Crystal, Symmetry, Theory, Result
Fr2HfF6, P-3m1, r2SCAN, unit cell volume 185.9 Å³; number of formula units Z 1
NbTi2VS8, P2/m, SevenNet-0 (machine-learned potential), volume of the unit cell 230.3 Å³; number of formula units Z 1; volume per atom 19.19 Å³
cubic antiperovskite Sr3SiO, Pm-3m, PBEsol, cell volume V (5 atoms) 123.9 Å³
Mn3FeSn2O8, C2/m, PBE+U, volume of the conventional unit cell 357.6 Å³; number of atoms in the cell 28